Task: estimate the r²SCAN+U fit to orders result for γ-MnO2 (C2/m) (transition: Curie).
Answer: Curie–Weiss temperature Θ_CW from exchange parameters fitted to magnetic orderings -73 K and spin-wave bandwidth from exchange constants fitted to magnetic orderings 31 meV
In the lab, MnO2 (phase not stated) shows a Curie-Weiss temperature of -480 K.

Task: estimate the r²SCAN+U fit to orders result for FeCdF6 (C2) (transition: Curie).
Answer: Curie–Weiss temperature Θ_CW from exchange parameters fitted to magnetic orderings 36 K, spin-wave bandwidth from exchange constants fitted to magnetic orderings 6 meV and spin wave stiffness coefficient from exchange constants fitted to spin configurations 26 meV Å²

Q: What does r²SCAN+rVV10 fit to orders give for RuTcI4Cl2 (C2/m) (transition: Néel)?
A: The Curie–Weiss temperature Θ_CW from exchange parameters fitted to magnetic orderings is -178 K, the spin-wave bandwidth from exchange constants fitted to magnetic orderings is 28 meV and the magnon velocity from energy mapping is 24.4 km s⁻¹.

Task: estimate the r²SCAN+U fit to orders result for MoWF6 (P4/mmm) (transition: Néel).
Answer: Curie–Weiss temperature Θ_CW from exchange parameters fitted to magnetic orderings -404 K, spin-wave bandwidth from exchange constants fitted to magnetic orderings 80 meV and magnon velocity from energy mapping 25.1 km s⁻¹

Task: estimate the r²SCAN fit to orders result for Ni3Se2S (P6_3/mmc) (transition: Néel).
Answer: Curie–Weiss temperature Θ_CW from exchange parameters fitted to magnetic orderings -860 K

Task: estimate the r²SCAN+rVV10 fit to orders result for NiHgRb2Cl6 (Fm-3m) (transition: Néel).
Answer: Curie–Weiss temperature Θ_CW from exchange parameters fitted to magnetic orderings -381 K, spin-wave bandwidth from exchange constants fitted to magnetic orderings 66 meV and magnon velocity from energy mapping 50.0 km s⁻¹

Task: estimate the r²SCAN fit to orders result for MgMn2As2 (P-4m2) (transition: Néel).
Answer: Curie–Weiss temperature Θ_CW from exchange parameters fitted to magnetic orderings -2297 K

Q: What does r²SCAN+U fit to orders give for CdMn2O4 (I41/amd) (transition: Néel)?
A: The Curie–Weiss temperature Θ_CW from exchange parameters fitted to magnetic orderings is -149 K.
In experiments on CdMn2O4 (spinel, I41/amd), the Curie-Weiss temperature is -470 K.

Task: estimate the r²SCAN+U fit to orders result for CoBiO3 (Pbcm) (transition: Néel).
Answer: Curie–Weiss temperature Θ_CW from exchange parameters fitted to magnetic orderings -629 K, spin-wave bandwidth from exchange constants fitted to magnetic orderings 84 meV and magnon velocity from energy mapping 31.1 km s⁻¹

Task: estimate the r²SCAN+rVV10 fit to orders result for Cr2CCl2 (P-3m1) (transition: Néel).
Answer: Curie–Weiss temperature Θ_CW from exchange parameters fitted to magnetic orderings -616 K, spin-wave bandwidth from exchange constants fitted to magnetic orderings 606 meV and magnon velocity from energy mapping 115.2 km s⁻¹

Q: What does r²SCAN+U fit to orders give for MnGeO3 (Pmma) (transition: Néel)?
A: The Curie–Weiss temperature Θ_CW from exchange parameters fitted to magnetic orderings is -558 K.
Experiment gives MnGeO3 (ilmenite, R-3) a Curie-Weiss temperature of -245 K (fit above 300 K, magnetic susceptibility).